DFT results

Compound & Space group & System & Functional & Remark & Result \\
\hline
tetragonal aluminium antimonate & P$\bar{4}$2$_{1}$m, No. 113 & - & HSE06 & - & calculated least direct gap 3.66 eV \\
orthorhombic CdZn$_{2}$O$_{3}$ & Imm2, No. 44 & (010) slab, d$_{slab}$ = 15.3 Å & PBE & - & surface ionization energy 6.06 eV \\
tetragonal TaSiC$_{2}$ & P$\bar{4}$m2, No. 115 & - & LDA & - & resistivity times mean free path, ρλ (in the basal plane) 9.476 10⁻¹⁶ Ω m²; resistivity times mean free path, ρλ (along c) 15.01 10⁻¹⁶ Ω m² \\
Ni4TeO8 & C2/m & - & r2SCAN+U & - & density 5.70 g/cm³; energy above competing phases 121 meV/atom \\
CuGa2AsTe2 & I-4m2 & - & HSE06 & - & calculated least direct gap 0.86 eV; density 5.68 g/cm³; energy above competing phases 18 meV/atom \\
monoclinic FrInSe$_{2}$ & C2/c, No. 15 & - & r2SCANh & - & volume 39.6 Å³/atom \\
hexagonal NbMoRuC & P$\bar{6}$m2, No. 187 & - & PET-MAD-S 1.6 (machine-learned potential) & without LO-TO splitting & top optical phonon 640 cm-1 \\
hexagonal NaBeP & P6$_{3}$/mmc, No. 194 & - & r2SCAN+rVV10 & - & calculated band gap 1.77 eV \\